Computed values

amorphous Ge30S70 | r²SCAN with HSE06's shift (remark: a learned potential made the glass; this method failed a lab check: Tauc gap, between like materials) | calculated optical band gap Eg from the Tauc plot: 2.24 eV
LiAuBr4 (space group P21/c) | r²SCAN+rVV10 | formation energy from the elements: -0.72 eV atom⁻¹